Within r2SCAN+rVV10, As1 Au1 S1 (Pca2$_{1}$) is found to have a mean on site force constant (Au) of 175 N/m, a mean on site force constant (As) of 175 N/m and a mean on site force constant (S) of 152 N/m.
Co4 Ni1 S8 V1 (R3m) was studied in r²SCAN, where its mean on site force constant (Ni) equals 179 N/m, its mean on site force constant (Co) equals 207 N/m, its mean on site force constant (V) equals 283 N/m and its mean on site force constant (S) equals 199 N/m.
Within r²SCAN, KNH2SO3 (Pbcm) is found to have a mean on site force constant (K) of 40 N/m, a mean on site force constant (N) of 712 N/m, a mean on site force constant (H) of 265 N/m, a mean on site force constant (S) of 1236 N/m and a mean on site force constant (O) of 370 N/m.
Ge3 O8 Zn2 (P4$_{3}$32) was studied in r²SCAN, where its mean on site force constant (Zn) equals 181 N/m, its mean on site force constant (Ge) equals 450 N/m and its mean on site force constant (O) equals 276 N/m.
Within r²SCAN, Al7 N8 Y1 (Cm) is found to have a mean on site force constant (Y) of 385 N/m, a mean on site force constant (Al) of 314 N/m and a mean on site force constant (N) of 309 N/m.
SrMn2F6 (P-31m) was studied in r2SCAN+U, where its mean on site force constant (Sr) equals 120 N/m, its mean on site force constant (Mn) equals 176 N/m and its mean on site force constant (F) equals 84 N/m.
manganese metasilicate clinopyroxene was studied in r2SCAN+U, where its mean on site force constant (Mn) equals 149 N/m, its mean on site force constant (Si) equals 720 N/m and its mean on site force constant (O) equals 313 N/m.
Ca1 N4 Zn1 Zr2 (Cmcm) was studied in r²SCAN, where its mean on site force constant (Ca) equals 96 N/m, its mean on site force constant (Zn) equals 233 N/m, its mean on site force constant (Zr) equals 259 N/m and its mean on site force constant (N) equals 200 N/m.
Tl2Mn(SO4)2·6H2O (P21/c) was studied in r2SCAN+U+rVV10, where its mean on site force constant (Tl) equals 32 N/m, its mean on site force constant (Mn) equals 162 N/m, its mean on site force constant (H) equals 254 N/m, its mean on site force constant (S) equals 1191 N/m and its mean on site force constant (O) equals 429 N/m.
Within r²SCAN, Mo1 W7 (R-3m) is found to have a mean on site force constant (W) of 296 N/m and a mean on site force constant (Mo) of 275 N/m.
Within r²SCAN, Ba3Ta4O12 (Im-3m) is found to have a mean on site force constant (Ba) of 127 N/m, a mean on site force constant (Ta) of 398 N/m and a mean on site force constant (O) of 184 N/m.
Within r²SCAN, Ba2 Cu1 O7 Si2 (P-42$_{1}$m) is found to have a mean on site force constant (Ba) of 103 N/m, a mean on site force constant (Cu) of 164 N/m, a mean on site force constant (Si) of 723 N/m and a mean on site force constant (O) of 275 N/m.
In4Te3 (Pnnm) was studied in r2SCAN+rVV10, where its mean on site force constant (In) equals 75 N/m and its mean on site force constant (Te) equals 76 N/m.
cubic Laves phase ZrCo$_{2}$ was studied in r²SCAN, where its mean on site force constant (Zr) equals 122 N/m and its mean on site force constant (Co) equals 155 N/m.
C$_{18}$H$_{14}$MnN$_{8}$O$_{4}$ (P-1) was studied in r2SCAN+rVV10, where its mean on site force constant (Mn) equals 126 N/m, its mean on site force constant (C) equals 817 N/m, its mean on site force constant (O) equals 522 N/m, its mean on site force constant (N) equals 641 N/m and its mean on site force constant (H) equals 238 N/m.
Within r²SCAN, Mg2SiO4 (Fd-3m) is found to have a mean on site force constant (Mg) of 209 N/m, a mean on site force constant (Si) of 645 N/m and a mean on site force constant (O) of 291 N/m.
Within r2SCAN+rVV10, BaTe$_{3}$ (barium tritelluride) (P-42$_{1}$m) is found to have a mean on site force constant (Ba) of 43 N/m and a mean on site force constant (Te) of 74 N/m.
Within r²SCAN, Sr2LaBiO6 (R-3) is found to have a mean on site force constant (Sr) of 98 N/m, a mean on site force constant (La) of 212 N/m, a mean on site force constant (Bi) of 472 N/m and a mean on site force constant (O) of 137 N/m.
Within r²SCAN, ScIn(PO4)2 (I-4m2) is found to have a mean on site force constant (Sc) of 229 N/m, a mean on site force constant (In) of 245 N/m, a mean on site force constant (P) of 990 N/m and a mean on site force constant (O) of 347 N/m.
Cd3 S1 Te2 (P3m1) was studied in r2SCAN+rVV10, where its mean on site force constant (Cd) equals 81 N/m, its mean on site force constant (Te) equals 117 N/m and its mean on site force constant (S) equals 95 N/m.
Within r2SCAN+rVV10, Al1 As1 S1 Si1 (P3m1) is found to have a mean on site force constant (Al) of 178 N/m, a mean on site force constant (Si) of 218 N/m, a mean on site force constant (As) of 176 N/m and a mean on site force constant (S) of 147 N/m.
As1 Sb1 Sn1 Zn1 (R3m) was studied in r2SCAN+rVV10, where its mean on site force constant (Zn) equals 82 N/m, its mean on site force constant (Sn) equals 158 N/m, its mean on site force constant (Sb) equals 133 N/m and its mean on site force constant (As) equals 136 N/m.
Within r2SCAN+rVV10, Ag1 Ba1 S3 Tb1 (C2/m) is found to have a mean on site force constant (Ag) of 32 N/m, a mean on site force constant (Ba) of 85 N/m, a mean on site force constant (Tb) of 125 N/m and a mean on site force constant (S) of 95 N/m.
Within r2SCAN+U, Bi2NiGaO6 (R3) is found to have a mean on site force constant (Bi) of 197 N/m, a mean on site force constant (Ni) of 185 N/m, a mean on site force constant (Ga) of 238 N/m and a mean on site force constant (O) of 151 N/m.
La2 O4 Si1 Te1 (Pbcm) was studied in r²SCAN, where its mean on site force constant (La) equals 150 N/m, its mean on site force constant (Si) equals 687 N/m, its mean on site force constant (O) equals 246 N/m and its mean on site force constant (Te) equals 87 N/m.
Cr1 O5 P1 (Pnma) was studied in r2SCAN+U, where its mean on site force constant (Cr) equals 702 N/m, its mean on site force constant (P) equals 938 N/m and its mean on site force constant (O) equals 350 N/m.
NASICON-type KSn$_{2}$(PO$_{4}$)$_{3}$ was studied in r²SCAN, where its mean on site force constant (K) equals 42 N/m, its mean on site force constant (Sn) equals 458 N/m, its mean on site force constant (P) equals 1027 N/m and its mean on site force constant (O) equals 363 N/m.
sanbornite (barium disilicate) was studied in r²SCAN, where its mean on site force constant (Ba) equals 88 N/m, its mean on site force constant (Si) equals 772 N/m and its mean on site force constant (O) equals 345 N/m.
Bi1 F1 O2 Zn1 (P4mm) was studied in r2SCAN+rVV10, where its mean on site force constant (Bi) equals 230 N/m, its mean on site force constant (Zn) equals 186 N/m, its mean on site force constant (O) equals 183 N/m and its mean on site force constant (F) equals 72 N/m.
C$_{7}$H$_{5}$N (benzonitrile) (Pc) was studied in r2SCAN+rVV10, where its mean on site force constant (C) equals 793 N/m, its mean on site force constant (H) equals 224 N/m and its mean on site force constant (N) equals 599 N/m.
Sb4Se3S3 (Pmc21) was studied in r2SCAN+rVV10, where its mean on site force constant (Sb) equals 101 N/m, its mean on site force constant (Se) equals 93 N/m and its mean on site force constant (S) equals 86 N/m.
Within r2SCAN+U, spinel manganese ferrite (Fd-3m) is found to have a mean on site force constant (Mn) of 178 N/m, a mean on site force constant (Fe) of 232 N/m and a mean on site force constant (O) of 187 N/m.